First-principles data

intermetallic RuCo4 (C2/m) by MACE-MPA-0 (machine-learned potential) => cell volume 116.2 Å³, number of formula units Z 2
barium tin zirconium oxide (BaSnZr2O6) (Pmm2) by DFT (LDA) => cell volume (10 atoms) 140.4 Å³, volume per atom 14.04 Å³
Al3 Co3 Li3 Nb2 Ta1 (Imm2) by r²SCAN+rVV10 => cell volume (24 atoms) 308.0 Å³
intermetallic Y2CuAu3Ga4 (P-4m2) by DFT-r2SCAN => cell volume (Z = 1) 189.4 Å³, volume per atom 18.94 Å³
MgSO4 (magnesium sulfate) (I-4) by DFT (LDA) => cell volume (12 atoms) 197.8 Å³
DyMn4Sb12 (Im-3) by DFT-PBE => cell volume (Z = 2) 809.2 Å³, volume per atom 23.80 Å³
Cu1 Sb1 Te1 (Pnma) by DFT-PBEsol => cell volume 332.2 Å³, number of atoms in the cell 12
N3 O2 Ti8 (C2/m) by DFT-r2SCAN => cell volume 297.7 Å³, number of atoms in the cell 26, volume per atom 11.45 Å³
cesium lutetium magnesium sulfide (CsLuMg6S8) (R-3m) by DFT-HSE06 => cell volume (hexagonal axes, 48 atoms) 1158 Å³
potassium niobium sulfide (K4Nb2S11) (Pca2_1) by DFT-PBE => cell volume (Z = 4) 1886 Å³
beta-tin nitride by DFT-PBEsol => cell volume 232.1 Å³, number of formula units Z 2, volume per atom 16.58 Å³
BiF3 (bismuth trifluoride) (Cmcm) by PET-OMat-S+D3(BJ) (machine-learned potential) => cell volume (16 atoms) 218.5 Å³
Sn4S2SeTe (Pm) by DFT (LDA) => cell volume 414.4 Å³, number of formula units Z 2
calcium bismuth sulfide (CaBi2S4) (R-3m) by r²SCAN+D3(BJ) => cell volume (hexagonal axes) 530.9 Å³, number of formula units Z 3
intermetallic Co2Pt3 (I4/mmm) by DFT-r2SCAN => cell volume (Z = 2) 137.5 Å³
gallium aluminum antimonide (GaAl3Sb4) (Pmm2) by DFT (LDA) => cell volume 225.9 Å³, number of atoms in the cell 8